In2Cu2SSe3 (C2, No. 5) by PET-MAD-S 1.6 (machine-learned potential) => unit-cell volume 378.9 Å³, number of formula units Z 2, volume per atom 23.68 Å³
Cr3Si-type PtNb3 by MS2 => unit-cell volume 136.0 Å³, number of atoms in the cell 8, volume per atom 17.01 Å³
Ga4In2NSb5 (P3m1, No. 156) by PBEsol => unit-cell volume (12 atoms) 331.1 Å³
L10 PdCu by PBE => unit-cell volume (2 atoms) 27.35 Å³
NdOSe (Cmce, No. 64) by r2SCAN+rVV10 => unit-cell volume 473.5 Å³, number of atoms in the cell 24
CsScCdI6 (P312) by PBEsol => unit-cell volume 419.6 Å³, number of formula units Z 1, volume per atom 46.62 Å³
AuNdSb (P6_3/mmc, No. 194) by r2SCAN => unit-cell volume (12 atoms) 311.0 Å³
Os2Na3Sb5 (P1, No. 1) by r2SCAN => unit-cell volume 516.8 Å³, number of atoms in the cell 20, volume per atom 25.84 Å³
Mg6Ga3Si2Ge (C2) by BEEF-vdW => unit-cell volume (Z = 2) 476.8 Å³
SnSrS2 (R-3m, No. 166) by r2SCAN => unit-cell volume (hexagonal axes, 12 atoms) 318.2 Å³
Os2W2Ti2Si3 (Ima2, No. 46) by PBE => unit-cell volume 523.1 Å³, number of atoms in the cell 36, volume per atom 14.53 Å³
RhNiAs (P4/nmm, No. 129) by r2SCAN+rVV10 => unit-cell volume (Z = 2) 77.70 Å³